compound	symmetry	method	energy gap Eg of the HSE06 starting point for one-shot GW [eV]
ZrVO4	P2/c	DFT (HSE06)	2.94